Q: What does PBEsol give for Au<sub>2</sub>ZrAl in #123 (with the lattice vectors of Au<sub>2</sub>AgAl) (remark: doubtful)?
A: The density of states within about 0.2 eV of the Fermi level is 0.635 states/eV per atom and the mean Fermi velocity is 5.344 10⁵ m/s.

Task: estimate the r2SCAN-L result for BaIrRhC<sub>2</sub> in #119 (with the lattice vectors of BaIrRhB<sub>2</sub>).
Answer: density of states within about 0.2 eV of the Fermi level 0.302 states/eV per atom

Task: estimate the LDA result for NbNi in #123 (with the lattice vectors of VNi).
Answer: density of states within about 0.2 eV of the Fermi level 0.576 states/eV per atom, mean Fermi velocity 6.068 10⁵ m/s and largest spin moment on one atom 0.000 μB

Task: estimate the vdW-DF3-opt1 result for VIr in #51.
Answer: density of states within about 0.2 eV of the Fermi level 1.347 states/eV per atom and mean Fermi velocity 2.880 10⁵ m/s

Q: What does PBEsol give for MoCu6Zn in P4/mmm?
A: The density of states within about 0.2 eV of the Fermi level is 0.711 states/eV per atom, the shear modulus (Hill average) is 53.04 GPa, the Young's modulus (Hill average) is 144.1 GPa, the elastic constant C11 is 209.1 GPa, the elastic constant C12 is 144.1 GPa and the elastic constant C13 is 158.6 GPa.

Q: What does LAK give for MgCu<sub>3</sub>B in #194?
A: The density of states within about 0.2 eV of the Fermi level is 0.177 states/eV per atom.

Q: What does r2SCAN+rVV10 give for NiAu<sub>2</sub>In in #123 (with the lattice vectors of PdAu<sub>2</sub>In)?
A: The density of states within about 0.2 eV of the Fermi level is 0.509 states/eV per atom, the mean Fermi velocity is 5.830 10⁵ m/s, the spin polarisation near the Fermi level is -8.56 % and the largest spin moment on one atom is 0.268 μB.

Task: estimate the LDA result for Ag<sub>3</sub>Cu<sub>3</sub>Sn<sub>2</sub> in #160 (P = 3 GPa).
Answer: density of states within about 0.2 eV of the Fermi level 0.218 states/eV per atom

Task: estimate the WC result for Mg<sub>6</sub>In<sub>2</sub>N in #225.
Answer: density of states within about 0.2 eV of the Fermi level 0.453 states/eV per atom

Task: estimate the vdW-DF-cx result for PdNb<sub>2</sub>Te<sub>6</sub> in #12 (uniaxial strain ∥ [010]: -4.5%, transverse dimensions constant).
Answer: density of states within about 0.2 eV of the Fermi level 0.241 states/eV per atom

Q: What does r²SCAN give for MnCo<sub>2</sub>Al in #225 (under biaxial strain of +1.6% in the (110) plane, other dimensions fixed)?
A: The density of states within about 0.2 eV of the Fermi level is 0.588 states/eV per atom, the mean Fermi velocity is 1.790 10⁵ m/s, the spin polarisation near the Fermi level is 27.43 % and the largest spin moment on one atom is 2.835 μB.

Q: What does PBEsol give for MoFeIr<sub>2</sub> in #123 (+2.4% [001] uniaxial strain)?
A: The density of states within about 0.2 eV of the Fermi level is 0.741 states/eV per atom, the mean Fermi velocity is 4.064 10⁵ m/s, the energy relative to the unstrained cell is 9.924 meV/atom and the uniaxial stress, positive in tension is 9.896 GPa.

Q: What does TM give for Pd<sub>2</sub>CuIn in #123 ((110) biaxial strain, ε = +2%)?
A: The density of states within about 0.2 eV of the Fermi level is 0.232 states/eV per atom and the mean Fermi velocity is 5.777 10⁵ m/s.

Task: estimate the MN15-L result for VO<sub>3</sub> in #182.
Answer: density of states within about 0.2 eV of the Fermi level 0.304 states/eV per atom, spin polarisation near the Fermi level -100 % and largest spin moment on one atom 0.542 μB

Q: What does AM05 give for Cu2IrHg in P4/mmm?
A: The density of states within about 0.2 eV of the Fermi level is 0.570 states/eV per atom and the mean Fermi velocity is 4.388 10⁵ m/s.